First-principles data

## KClO4 (space group Pnma), electrons
r2SCAN with spin–orbit coupling results
Seebeck coefficient at 600 K and a carrier concentration of 1e+18 cm⁻³: -518 μV/K
Seebeck coefficient at 600 K and a carrier concentration of 1e+19 cm⁻³: -322 μV/K
Seebeck coefficient at 600 K and a carrier concentration of 1e+20 cm⁻³: -143 μV/K